First-principles data

Formula; Symmetry; Functional; Result
Sc6Pd7Al16; Fm-3m, #225; DFT (r2SCAN); "electron occupation of the 3d subshell per scandium atom 1.9; occupied Sc 3d band centre relative to EF -1.40 eV; electron occupation of the 4d subshell per palladium atom 9.3; occupied Pd 4d band centre relative to EF -4.39 eV; electron occupation of the 3p subshell per aluminum atom 2.3; occupied Al 3p band centre relative to EF -3.71 eV"
CsK2Mn(PO4)2; C2/m, #12; r2SCAN+U; "electron occupation of the 3p subshell per phosphorus atom 1.1; occupied P 3p band center relative to the valence band maximum -4.73 eV; electron occupation of the 2p subshell per oxygen atom 5.1; occupied O 2p band center relative to the valence band maximum -2.54 eV"
Rb2MgP2Se6; P21/c; r2SCAN+rVV10; "electron occupation of the 4p subshell per rubidium atom 6.0; occupied Rb 4p band center relative to the valence band maximum -10.58 eV; electron occupation of the 3p subshell per phosphorus atom 3.0; electron occupation of the 4p subshell per selenium atom 4.7; occupied Se 4p band center relative to the valence band maximum -2.06 eV"
BaSrAu2In2; P-3m1, #164; DFT (r2SCAN); "electron occupation of the 5p subshell per indium atom 2.7; occupied In 5p band centre relative to EF -1.89 eV"
ScAu2Si; Cmcm, #63; DFT (r2SCAN); "electron occupation of the 3d subshell per scandium atom 1.9; occupied Sc 3d band centre relative to EF -2.41 eV; electron occupation of the 5d subshell per gold atom 9.6; occupied Au 5d band centre relative to EF -5.51 eV; electron occupation of the 3p subshell per silicon atom 3.4; occupied Si 3p band centre relative to EF -4.05 eV"
Rh5Pt7; C2/m, #12; DFT (r2SCAN); "electron occupation of the 4d subshell per rhodium atom 8.2; occupied Rh 4d band centre relative to EF -2.80 eV; electron occupation of the 5d subshell per platinum atom 8.9; occupied Pt 5d band centre relative to EF -3.67 eV"
RbBiO2; C2/c, #15; DFT (r2SCAN); "electron occupation of the 2p subshell per oxygen atom 5.1; occupied O 2p band center relative to the valence band maximum -1.92 eV"
Ca2La3Sb3; P6_3/mcm, #193; r2SCAN+rVV10; "electron occupation of the 5p subshell per antimony atom 4.0; occupied Sb 5p band centre relative to EF -2.82 eV"
Sc2TiAlN; P4/mmm; DFT (r2SCAN); "electron occupation of the 3d subshell per scandium atom 1.8; occupied Sc 3d band centre relative to EF -2.25 eV; electron occupation of the 3d subshell per titanium atom 2.7; occupied Ti 3d band centre relative to EF -1.85 eV; electron occupation of the 3p subshell per aluminum atom 2.7; occupied Al 3p band centre relative to EF -2.07 eV"
KRuAsO6; P312, #149; DFT (r2SCAN); "electron occupation of the 3p subshell per potassium atom 6.0; occupied K 3p band center relative to the valence band maximum -11.76 eV; electron occupation of the 4d subshell per ruthenium atom 5.5; occupied Ru 4d band center relative to the valence band maximum -4.74 eV; electron occupation of the 4s subshell per arsenic atom 0.7; occupied As 4s band center relative to the valence band maximum -9.62 eV"
Mn2CrV3(PO4)6; P1, #1; r2SCAN+U; "electron occupation of the 3p subshell per phosphorus atom 1.0; occupied P 3p band center relative to the valence band maximum -6.89 eV; electron occupation of the 2p subshell per oxygen atom 5.0; occupied O 2p band center relative to the valence band maximum -4.70 eV"
MoFeAs; Pnma, #62; DFT (r2SCAN); "electron occupation of the 4d subshell per molybdenum atom 5.5; occupied Mo 4d band centre relative to EF -2.76 eV; electron occupation of the 3d subshell per iron atom 6.9; occupied Fe 3d band centre relative to EF -2.31 eV; electron occupation of the 4s subshell per arsenic atom 1.5; occupied As 4s band centre relative to EF -13.02 eV"
SrCoAs2O7; P2_1/c, #14; r2SCAN+U; "electron occupation of the 2p subshell per oxygen atom 5.0; occupied O 2p band center relative to the valence band maximum -3.03 eV"
La3RuIn3Ge2; P-62m, #189; DFT (r2SCAN); "electron occupation of the 4p subshell per germanium atom 2.9; occupied Ge 4p band centre relative to EF -2.16 eV"
Ba2CuO2Br; R-3m; r2SCAN+rVV10; "electron occupation of the 5p subshell per barium atom 5.9; occupied Ba 5p band center relative to the valence band maximum -11.83 eV; electron occupation of the 3d subshell per copper atom 9.5; occupied Cu 3d band center relative to the valence band maximum -1.39 eV; electron occupation of the 2p subshell per oxygen atom 5.3; occupied O 2p band center relative to the valence band maximum -2.52 eV"
Y4ZnSb; F-43m, #216; DFT (r2SCAN); "electron occupation of the 5p subshell per antimony atom 3.8; occupied Sb 5p band centre relative to EF -3.09 eV"
KVOCl4; C2, #5; r2SCAN+rVV10; "electron occupation of the 3p subshell per potassium atom 6.0; occupied K 3p band center relative to the valence band maximum -11.39 eV; electron occupation of the 3d subshell per vanadium atom 3.1; occupied V 3d band center relative to the valence band maximum -3.30 eV; electron occupation of the 2p subshell per oxygen atom 4.5; occupied O 2p band center relative to the valence band maximum -3.55 eV"
HAsTeO5; P2_1/c, #14; r2SCAN+rVV10; "electron occupation of the 1s subshell per hydrogen atom 0.3; occupied H 1s band center relative to the valence band maximum -7.15 eV; electron occupation of the 4s subshell per arsenic atom 0.5; occupied As 4s band center relative to the valence band maximum -9.29 eV; electron occupation of the 4p subshell per arsenic atom 1.2; occupied As 4p band center relative to the valence band maximum -5.28 eV"
SrCaTe2; R-3m, #166; r2SCAN+rVV10; "electron occupation of the 5s subshell per tellurium atom 1.8; occupied Te 5s band center relative to the valence band maximum -9.91 eV; electron occupation of the 5p subshell per tellurium atom 5.4; occupied Te 5p band center relative to the valence band maximum -1.49 eV"
Mg3PtGa3Si2; P-62m, #189; DFT (r2SCAN); "electron occupation of the 5d subshell per platinum atom 9.0; occupied Pt 5d band centre relative to EF -4.02 eV; electron occupation of the 4s subshell per gallium atom 1.2; occupied Ga 4s band centre relative to EF -6.95 eV; electron occupation of the 4p subshell per gallium atom 2.5; occupied Ga 4p band centre relative to EF -4.15 eV"
C24H14F12N4O8Rh2; P-1; r2SCAN+rVV10; "electron occupation of the 4d subshell per rhodium atom 7.6; occupied Rh 4d band center relative to the valence band maximum -1.88 eV; electron occupation of the 2p subshell per carbon atom 2.3; occupied C 2p band center relative to the valence band maximum -5.56 eV; electron occupation of the 2p subshell per oxygen atom 4.6; occupied O 2p band center relative to the valence band maximum -5.32 eV"
RuSb2O6; P42/mnm; DFT (r2SCAN); "electron occupation of the 2p subshell per oxygen atom 4.9; occupied O 2p band centre relative to EF -5.79 eV"
Ti2Co2Ga; Immm, #71; DFT (r2SCAN); "electron occupation of the 3d subshell per titanium atom 2.9; occupied Ti 3d band centre relative to EF -2.08 eV; electron occupation of the 3d subshell per cobalt atom 7.9; occupied Co 3d band centre relative to EF -1.98 eV; electron occupation of the 4s subshell per gallium atom 1.2; occupied Ga 4s band centre relative to EF -7.49 eV"
CoGa2TeO6; C2/c, #15; r2SCAN+U; "electron occupation of the 5s subshell per tellurium atom 1.5; occupied Te 5s band center relative to the valence band maximum -8.62 eV; electron occupation of the 5p subshell per tellurium atom 1.8; occupied Te 5p band center relative to the valence band maximum -4.98 eV; electron occupation of the 2p subshell per oxygen atom 5.0; occupied O 2p band center relative to the valence band maximum -3.26 eV"